Calculated properties

Within r2SCAN+U, Ag2VF6 (P42/mnm) is found to have a Neel temperature of 1.4 K, a mean field temperature of 1.8 K, a Curie Weiss temperature of 0.44 K, a magnon bandwidth of 1.4 meV and a fastest magnon speed of 0.29 km/s.
Within r2SCAN+U, AlO6VW (P-31c) is found to have a Neel temperature of 2.8 K, a mean field temperature of 10 K, a Curie Weiss temperature of -5.4 K, a magnon bandwidth of 2.9 meV, a fastest magnon speed of 1.3 km/s and a slowest magnon speed of 0.25 km/s.
Within r2SCAN+U, EuLiPSe4 (Ama2) is found to have a Neel temperature of 2.9 K, a mean field temperature of 3.8 K, a magnon bandwidth of 0.37 meV, a fastest magnon speed of 0.14 km/s and a slowest magnon speed of 0.12 km/s.
Within r2SCAN+rVV10, C8H4CuN2O4 (Pnma) is found to have a Neel temperature of 15 K, a mean field temperature of 69 K, a Curie Weiss temperature of -73 K, a magnon bandwidth of 35 meV and a fastest magnon speed of 19 km/s.
Within r2SCAN+U+rVV10, MnBrF (P21/m) is found to have a Neel temperature of 14 K, a mean field temperature of 55 K and a Curie Weiss temperature of -36 K.
Cu(HSeO3)2 (copper(II) hydrogen selenite) (P21/c) was studied in r2SCAN+U, where its Neel temperature equals 21 K, its mean field temperature equals 38 K, its Curie Weiss temperature equals -36 K, its magnon bandwidth equals 20 meV, its fastest magnon speed equals 13 km/s and its slowest magnon speed equals 1.7 km/s.
KCuFeS2 (I-4m2) was studied in DFT (r2SCAN), where its Neel temperature equals 21 K, its mean field temperature equals 68 K, its Curie Weiss temperature equals -108 K, its magnon bandwidth equals 8.8 meV and its fastest magnon speed equals 3.4 km/s.
Within DFT (r2SCAN), CaMn2Ga9 (P6/mmm) is found to have a Neel temperature of 533 K.
Fe2LaP2 (I4/mmm) was studied in DFT (r2SCAN) (remark: The state that began with all its spins parallel has lost its moments, and lies 107 meV per spin above this order in r2SCAN, which is far less than parallel spins do in the model. So its spins don't follow the model, and none of these values can be relied on), where its Neel temperature equals 694 K, its mean field temperature equals 919 K, its Curie Weiss temperature equals -813 K, its magnon bandwidth equals 415 meV and its fastest magnon speed equals 110 km/s.
Within r2SCAN+U, FNaNiO4S (C2/c) is found to have a Neel temperature of 18 K, a mean field temperature of 40 K, a Curie Weiss temperature of -35 K, a magnon bandwidth of 11 meV, a fastest magnon speed of 5.1 km/s and a slowest magnon speed of 1.5 km/s.
Within r2SCAN+U+rVV10, C3H8MnN2O6 (Pna21) is found to have a Neel temperature of 8.6 K, a mean field temperature of 12 K, a Curie Weiss temperature of -12 K, a magnon bandwidth of 1.3 meV and a fastest magnon speed of 0.68 km/s.
Within DFT (r2SCAN), TaCrAl (Imma) (remark: With all its spins parallel, the crystal lies 161 meV per spin above this order in r2SCAN, which is far less than in the model. So its spins don't follow the model, and none of these values can be relied on) is found to have a Neel temperature of 992 K, a mean field temperature of 1700 K, a Curie Weiss temperature of -1560 K, a magnon bandwidth of 500 meV and a fastest magnon speed of 160 km/s.